When Cs2Ac2IrO7 [R-3c] is calculated with DFT (r2SCAN), the sizes of spin moments (with spin-orbit coupling, Ir) is 1.11 μB.
We ran r²SCAN+rVV10 on Li2CdPuCl8 [P2/m] and found that its sizes of spin moments (with spin-orbit coupling, Pu) is 3.66 μB and its net spin moment (with spin-orbit coupling) is 3.84 μB per formula unit.
When TlCr5Se8 [C2/m] is calculated with DFT (r2SCAN), the sizes of spin moments (with spin-orbit coupling, Cr) is 2.93 μB and the net spin moment (with spin-orbit coupling) is 15.00 μB per formula unit.
When Rb3CrNp2S6 [C2/m] is calculated with r²SCAN+rVV10, the sizes of spin moments (with spin-orbit coupling, Cr) is 3.10 μB and the sizes of spin moments (with spin-orbit coupling, Np) is 3.43 μB.
We ran DFT (r2SCAN) on CePtAl4Ge2 [R-3m] and found that its sizes of spin moments (with spin-orbit coupling, Ce) is 0.99 μB.
We ran DFT (r2SCAN) on K3Ra2AmO6 [C2/m] and found that its sizes of spin moments (with spin-orbit coupling, Am) is 3.87 μB and its net spin moment (with spin-orbit coupling) is 3.87 μB per formula unit.
When SrEuTl2 [P4/mmm] is calculated with DFT (r2SCAN), the sizes of spin moments (with spin-orbit coupling, Eu) is 6.88 μB.
We ran DFT (r2SCAN) on TiMnPt6 [P4/mmm] and found that its sizes of spin moments (with spin-orbit coupling, Mn) is 4.16 μB, its sizes of spin moments (with spin-orbit coupling, Pt) is 0.15 μB and its net spin moment (with spin-orbit coupling) is 5.00 μB per formula unit.
When CsRbNpCl6 [P-31c] is calculated with r²SCAN+U, the sizes of spin moments (with spin-orbit coupling, Np) is 2.73 μB and the net spin moment (with spin-orbit coupling) is 2.87 μB per formula unit.
When Ni3RhPt3 [R-3] is calculated with DFT (r2SCAN), the sizes of spin moments (with spin-orbit coupling, Ni) is 0.96 μB, the sizes of spin moments (with spin-orbit coupling, Rh) is 0.89 μB, the sizes of spin moments (with spin-orbit coupling, Pt) is 0.35 μB and the net spin moment (with spin-orbit coupling) is 4.54 μB per formula unit.
We ran r²SCAN+U on Tl2ZnCoF6 [Fm-3m] and found that its sizes of spin moments (with spin-orbit coupling, Co) is 2.66 μB.
When Cr2GeVTe6 [R3] is calculated with r²SCAN+rVV10, the sizes of spin moments (with spin-orbit coupling, Cr) is 3.18 μB, the sizes of spin moments (with spin-orbit coupling, V) is 2.05 μB, the sizes of spin moments (with spin-orbit coupling, Te) is 0.18 μB and the net spin moment (with spin-orbit coupling) is 7.57 μB per formula unit.
We ran r²SCAN+rVV10 on K2SrPaS4 [P2/m] and found that its sizes of spin moments (with spin-orbit coupling, Pa) is 0.85 μB and its net spin moment (with spin-orbit coupling) is 0.93 μB per formula unit.
We ran r²SCAN+U on Sr2CoPtO6 [P2_1/c] and found that its sizes of spin moments (with spin-orbit coupling, Co) is 2.92 μB, its sizes of spin moments (with spin-orbit coupling, Pt) is 0.33 μB, its sizes of spin moments (with spin-orbit coupling, O) is 0.18 μB and its net spin moment (with spin-orbit coupling) is 4.70 μB per formula unit.
We ran DFT (r2SCAN) on Ca2LaNi2Pt7 [R-3m] and found that its sizes of spin moments (with spin-orbit coupling, Ni) is 0.51 μB.
We ran r²SCAN+rVV10 on Cs2USe2Br2 [I4/mmm] and found that its sizes of spin moments (with spin-orbit coupling, U) is 1.83 μB.
When IrVTe4 [Cm] is calculated with r²SCAN+rVV10, the sizes of spin moments (with spin-orbit coupling, V) is 1.42 μB.
We ran DFT (r2SCAN) on TiTa6C3S6 [C2/m] and found that its sizes of spin moments (with spin-orbit coupling, Ti) is 1.03 μB and its net spin moment (with spin-orbit coupling) is 1.53 μB per formula unit.
We ran r²SCAN+U on Sr2NiPtO6 [P2_1/c] and found that its sizes of spin moments (with spin-orbit coupling, Ni) is 1.71 μB, its sizes of spin moments (with spin-orbit coupling, Pt) is 0.51 μB, its sizes of spin moments (with spin-orbit coupling, O) is 0.17 μB and its net spin moment (with spin-orbit coupling) is 3.57 μB per formula unit.
We ran DFT (r2SCAN) on Cs2CuHgF6 [I4/mmm] and found that its sizes of spin moments (with spin-orbit coupling, Cu) is 0.74 μB and its net spin moment (with spin-orbit coupling) is 1.00 μB per formula unit.
We ran DFT (r2SCAN) on Y6Ga2Bi [Immm] and found that its sizes of spin moments (with spin-orbit coupling, Y) is 0.21 μB.
We ran r²SCAN+U on Rb3Cu2HgF9 [C2] and found that its sizes of spin moments (with spin-orbit coupling, Cu) is 0.79 μB.
When RaCo2(AsO4)2 [R-3] is calculated with r²SCAN+U, the sizes of spin moments (with spin-orbit coupling, Co) is 2.62 μB and the net spin moment (with spin-orbit coupling) is 5.99 μB per formula unit.
When RbTl2CuCl5 [I422] is calculated with r²SCAN+U+rVV10, the sizes of spin moments (with spin-orbit coupling, Cu) is 0.54 μB.
When LaGdHf2O7 [Imma] is calculated with DFT (r2SCAN), the sizes of spin moments (with spin-orbit coupling, Gd) is 6.82 μB.
When Ba3Sc2PuO9 [P-3m1] is calculated with r²SCAN+U, the sizes of spin moments (with spin-orbit coupling, Pu) is 1.96 μB and the net spin moment (with spin-orbit coupling) is 1.94 μB per formula unit.
We ran r²SCAN+rVV10 on Ca2PaPuAs4 [P2/m] and found that its sizes of spin moments (with spin-orbit coupling, Pu) is 4.54 μB and its net spin moment (with spin-orbit coupling) is 4.81 μB per formula unit.
When RbLiPaS3 [Cmcm] is calculated with r²SCAN+rVV10, the sizes of spin moments (with spin-orbit coupling, Pa) is 0.85 μB.
When Co5Ir2 [C2/m] is calculated with DFT (r2SCAN), the sizes of spin moments (with spin-orbit coupling, Co) is 2.06 μB, the sizes of spin moments (with spin-orbit coupling, Ir) is 0.80 μB and the net spin moment (with spin-orbit coupling) is 11.43 μB per formula unit.
We ran DFT (r2SCAN) on ZrTaCo2Ir2Zn2 [P-4m2] and found that its sizes of spin moments (with spin-orbit coupling, Co) is 1.38 μB.
When HfCo4Zn8 [I4/mmm] is calculated with DFT (r2SCAN), the sizes of spin moments (with spin-orbit coupling, Co) is 1.53 μB and the net spin moment (with spin-orbit coupling) is 5.83 μB per formula unit.
When Cs2HgCoCl6 [Fm-3m] is calculated with r²SCAN+U+rVV10, the sizes of spin moments (with spin-orbit coupling, Co) is 2.65 μB.